DFT results

In₃Se₂ [R-3m] was studied in PBEsol, where its ρ(300 K) for 8 nm × 8 nm wire equals 61.3 micro-ohm cm.